{"formula": "hexagonal SnPdSc", "sg": "P-62c, hexagonal", "xc": "PBE", "total magnetic moment per atom [Bohr magnetons per atom]": 0.00}
{"formula": "tetragonal NH4GaF4", "sg": "I4/mcm, tetragonal", "xc": "HSE06+D3", "total magnetic moment per atom [Bohr magnetons per atom]": 0.00}
{"formula": "tetragonal CuMnThGe2", "sg": "P4/nmm, tetragonal", "xc": "r2SCAN", "total magnetic moment per atom [Bohr magnetons per atom]": 0.00}
{"formula": "Li2SrTe2", "sg": "P-3m1", "xc": "HSE06", "total magnetic moment per atom [Bohr magnetons per atom]": 0.00}
{"formula": "hexagonal Ni2Sr", "sg": "P63/mmc, hexagonal", "xc": "r2SCAN", "total magnetic moment per atom [Bohr magnetons per atom]": 0.16}
{"formula": "hexagonal In9Ir2K", "sg": "P6/mmm, hexagonal", "xc": "r2SCAN", "total magnetic moment per atom [Bohr magnetons per atom]": 0.00}
{"formula": "hexagonal AlNiO2", "sg": "P63/mmc, hexagonal", "xc": "r2SCAN", "total magnetic moment per atom [Bohr magnetons per atom]": 0.00}
{"formula": "AgTe3I", "sg": "Pmna", "xc": "r2SCAN+rVV10", "total magnetic moment per atom [Bohr magnetons per atom]": 0.00}
{"formula": "hexagonal TaLiO2", "sg": "P63/mmc, hexagonal", "xc": "HSEsol", "total magnetic moment per atom [Bohr magnetons per atom]": 0.00}
{"formula": "Na6AuSc5O12", "sg": "P-1", "xc": "r2SCAN", "total magnetic moment per atom [Bohr magnetons per atom]": 0.00}
{"formula": "orthorhombic Al2AuMg", "sg": "Cmcm, orthorhombic", "xc": "PBEsol", "total magnetic moment per atom [Bohr magnetons per atom]": 0.00}
{"formula": "CsMn3Br6", "sg": "I4/mmm", "xc": "r2SCAN+U+rVV10", "total magnetic moment per atom [Bohr magnetons per atom]": 0.00}
{"formula": "monoclinic Cu3Y2O6", "sg": "C2/m, monoclinic", "xc": "r2SCAN", "total magnetic moment per atom [Bohr magnetons per atom]": 0.00}
{"formula": "Pm3Ta2N6", "sg": "I4/mmm", "xc": "r2SCAN", "remark": "4f moments left out", "total magnetic moment per atom [Bohr magnetons per atom]": 0.00}
{"formula": "PdBiAs", "sg": "P213", "xc": "r2SCAN+rVV10", "total magnetic moment per atom [Bohr magnetons per atom]": 0.00}
{"formula": "AgGaTeSe", "sg": "Pmm2", "xc": "r2SCAN", "total magnetic moment per atom [Bohr magnetons per atom]": 0.00}